Ag2HgRhF8 (P2/m) / r2SCAN / volume: 14.8 Å3/atom
YAuOSe (P21) / r2SCAN / average electron effective mass: 1.10 mₑ
Zn4MnS5 (Cm) / r2SCAN / electron effective mass along a direction 7° from the reciprocal axis c*: 0.59 mₑ / conduction-band effective mass along b: 0.62 mₑ / electron effective mass along a direction 7° from [100]: 0.70 mₑ
In3GaP2As2 (P3m1) / PBEsol / formation energy from the elements: -0.21 eV/atom
CsMgSb (P4/nmm), temp. 300 K / r2SCAN+rVV10 / frequency below which phonons contribute 50% of κ$_L$ in 100 nm grains: 45 cm-1 / frequency below which phonons contribute 90% of κ$_L$ in 100 nm grains: 175 cm-1
Hf3S5Te (P3m1), +3.6% biaxial strain in the (0001) plane / BEEF-vdW / average DOS within approximately ±0.2 eV of the Fermi level: 0.195 states/eV per atom / strain energy E$_s$: 23.81 meV per atom / mean in-plane stress (negative in compression): 4.155 GPa
BaZnB$_2$O$_5$ (C2) / r2SCAN / second-order elastic constant C$_{46}$: -1.9 GPa
RbNpSn$_2$Br$_8$ (P2/m) / r2SCAN+rVV10 shifted to the HSE06 gap / refractive index at 589 nm at 34° to the c axis: 2.05 / refractive index n along [010] at λ = 589 nm: 2.08 / n(589 nm) at 35° from the a axis: 2.15
Rb2Zn3AcF12 (R-3m) / r2SCAN / ⟨q$_{Bader}$⟩(Rb): 0.93 e / ⟨q$_{Bader}$⟩(Zn): 1.60 e / ⟨q$_{Bader}$⟩(Ac): 2.50 e / ⟨q$_{Bader}$⟩(F): -0.76 e
GdCo$_2$Ge$_2$ (I4/mmm) / r2SCAN / main component V$_{zz}$ of the EFG tensor at Gd: -4.53 ×10²¹ V/m² / asymmetry parameter of the electric field gradient at Gd: 0.00 / absolute value of the nuclear quadrupole coupling constant of gadolinium: 139 MHz / highest ν$_{NQR}$(Gd): 69.6 MHz / main component V$_{zz}$ of the EFG tensor at Co: -3.76 ×10²¹ V/m² / asymmetry parameter of the electric field gradient at Co: 0.00
NbSn$_2$TeS$_3$Se$_2$ (Cm) / r2SCAN+D3(BJ) / formation energy from the elements: -0.60 eV/atom
LuNiAl (P$\bar{6}$2m) / r2SCAN / compression modulus: 109 GPa
Ni3Cr10O18 (P-3) / r2SCAN+U / hole effective mass m$_h$* in the (001) plane: 14 mₑ
LiBaP (P6$_3$/mmc) / r2SCAN+rVV10 / d$_{NN}$(Li–P): 2.60 angstrom / d$_{NN}$(Li–Ba): 3.38 angstrom
P3N5 (P21/c) / PBEsol / volumetric mass density: 2.97 g/cm³ / energy relative to competing phases: 26 meV per atom [expt.: P3N5 (phase not stated): density 2.77 g/cm³ (crystal or theoretical maximum density)]
CaTaO$_3$ (Imma) / HSE06 / formation energy from the elements: -2.85 eV/atom
Rb$_2$CaThSe$_4$ (P2/m) / r2SCAN+rVV10 / valence-band separation E$_{v1}$ − E$_{v2}$: 0.00 eV
YP$_5$(120) surface (P2$_1$/m) / r2SCAN / surface energy: 0.83 J/m2
CdS/InP interface, pseudomorphic on InP(110) / HSE06 + SOC / VBO (CdS relative to InP): -0.910 eV / calculated E$_g$(CdS): 2.09 eV / calculated E$_g$(InP): 1.38 eV [expt.: the interface of InP with CdS: valence band offset 0.77 eV (in size, (100) face, crystalline CdS on InP(100), photoemission)]
Ba$_2$Ir$_2$In$_3$Sn (Cm) / r2SCAN / reflectance at 450 nm: 44 % / reflectance at 550 nm: 46 % / reflectance at 633 nm: 52 % / reflectance at 650 nm: 53 %
CoNi$_2$RhIr (P2$_1$/m) / r2SCAN (remark: metallic, and in good metals electrons carry most of the heat) / B/G ratio: 2.11 / compressional wave velocity: 5.52 km/s / transverse speed of sound: 2.98 km/s / average elastic wave velocity v$_m$: 3.32 km/s / Θ$_D$: 430 K / κ$_{min}$: 1.2 W m-1 K-1
C$_{12}$H$_{11}$CdCl$_2$N$_5$O$_3$ (P$\bar{1}$), neutral vacancy on the hydrogen sublattice, under H-rich conditions, 2i site with fractional coordinates 0.26, 0.92, 0.01 / r2SCAN+rVV10 / formation energy without structural relaxation: 2.47 eV / change in total magnetization: 1 μ_B
trigonal SrMg$_2$Sb$_2$ (0001) covered by cubic CaS (100) / r2SCAN+rVV10 / work of separation W$_{sep}$: 0.790 J/m2 / d$_{min}$ (film–substrate): 2.56 angstrom / interface dipole: -0.823 eV
Th$_2$PbC$_2$ (C2/c) / r2SCAN / volumetric mass density: 10.27 g/cm³ / cohesive energy: 6.46 eV/atom / total DOS at the Fermi energy: 0.422 per eV per atom
Sr$_4$TeS$_3$ (R$\bar{3}$m) / r2SCAN and r2SCAN+rVV10 / high-frequency relative permittivity: 4.66 / phonon contribution to the static permittivity: 5.84 / index of refraction (n): 2.16 / refractive index anisotropy (Δn): 0.022 / sub-gap reflectivity R: 0.135 / electronic polarizability volume: 30.9 Å³ per formula unit
ordered BeSn$_{0.5}$Ge$_{0.5}$P$_2$ (I$\bar{4}$) / GW (G0W0@r2SCAN) / calculated smallest valence-to-conduction band separation at the same k-point: 2.00 eV / spectral weight of the quasiparticle peak at the VBM: 0.78 / QP weight at the CBM: 0.79 / calculated band gap with SOC: 1.78 eV / calculated minimum direct band gap with spin-orbit coupling: 1.97 eV
MgCrVS$_4$ (Imma) / r2SCAN / energy above the hull (EAH): 31 meV per atom / cohesive energy: 4.37 eV/atom / volumetric mass density: 3.18 g/cm³
Ca8Mg2Ni (C2/m) / r2SCAN / spontaneous magnetization: 0.00 T / Fermi-level spin polarization: -6 %
monoclinic ZrO$_2$, pair made of carbon on the oxygen site and yttrium on the zirconium site / HSE06 (remark: C_O–Y_Zr(+5) may not be converged) / M$_{tot}$ (q = +5): 0 μ_B
CuV$_5$O$_{12}$ (C2) / r2SCAN+U / Curie temperature: 22 K / molecular-field ordering temperature: 30 K / Curie-Weiss temperature θ$_{CW}$: 30 K / total magnon bandwidth W$_{mag}$: 14 meV / spin wave stiffness parameter D$_{sw}$: 52 meV Å² / exchange stiffness: 0.17 pJ/m
Al2O3, neutral O vacancy (on the site with bonds of Al 1.80, Al 1.94, Al 2.00, Al 2.00 Å), θ-phase, charge 0 / CCSD(T) embedded in RPA+ (remark: this method missed its lab check) / defect formation energy (reference: ½ O$_2$, isolated molecule): 7.58 eV
half-Heusler ZrNiGe, temperature: 300 / PBEsol / PBEsol phonon thermal conductivity in the c direction at 300 K from the Boltzmann transport equation: 20.93 W m-1 K-1